Q: What does DFT-LDA give for Mg5HgO6 (space group P-6m2)?
A: The hole effective mass mh* harmonically averaged over directions is 0.590 m₀.

Q: What does r²SCAN give for the TiV2N3 (010) surface (space group Immm, #71)?
A: The WF is 3.07 eV.

Task: estimate the GGA-PBEsol result for Ni3Al2Sn (space group P-3m1).
Answer: softest optical mode frequency at q = 0 (negative if unstable) 100.4 cm-1

Task: estimate the r²SCAN result for Ni4GeP (space group Pnma).
Answer: heat of formation -0.40 eV atom⁻¹

Q: What does r²SCAN give for Sc6PtCu5 (space group Cmmm, #65)?
A: The Sc 3d projected DOS at the Fermi level (states/eV per Sc atom) is 0.72, the Pt 5d projected DOS at the Fermi level (states/eV per Pt atom) is 0.12 and the Cu 3d projected DOS at the Fermi level (states/eV per Cu atom) is 0.11.

Q: What does HSE06 + SOC give for holes in La2HfN2Se2 (space group I4/mmm, #139)?
A: The Seebeck coefficient α for a doping density of 1e+18/cm³ at 300 K is 391 uV/K, the Seebeck coefficient α for a doping density of 1e+19/cm³ at 300 K is 204 uV/K, the Seebeck coefficient α for a doping density of 1e+20/cm³ at 300 K is 83 uV/K and the Seebeck coefficient α for a doping density of 1e+21/cm³ at 300 K is 23 uV/K.

Task: estimate the r²SCAN result for KAg2PTe4 (space group I-42m, #121).
Answer: heat of formation -0.26 eV atom⁻¹

Task: estimate the r²SCAN result for Ba3Y2ReO9 (space group P-3m1, #164).
Answer: Re spin moment magnitude (with SOC) 0.40 μ_B and spin contribution to the total magnetic moment with SOC 0.91 μB per formula unit

Task: estimate the r²SCAN result for Cr5Al (space group Cmmm).
Answer: reflection dip wavelength λ_dip 520 nm and R at the reflectance dip 48 %

Q: What does PET-OMAD-S (machine-learned potential) give for In4GaScP6 (space group Pmm2)?
A: The G_VRH is 24.02 GPa, the Young's modulus (Voigt–Reuss–Hill average) is 64.35 GPa, the Poisson's ratio νH in the Hill approximation is 0.339, the polycrystalline longitudinal elastic wave velocity vl is 4.799 km s⁻¹, the isotropic aggregate VS is 2.366 km s⁻¹ and the Debye characteristic temperature from elastic data is 272.3 K.

Q: What does r2SCAN+rVV10 give for C13H18N4O2 (space group P-1, #2)?
A: The cell volume per atom is 8.4 Å³ per atom.

Q: What does DFT-LDA give for As_C in RbC2O2 (space group P-1, #2) (1 in every 12 substituted) (remark: doubtful: it includes the strain energy of another functional's geometry)?
A: The substitution energy E_sub is 2.10 eV.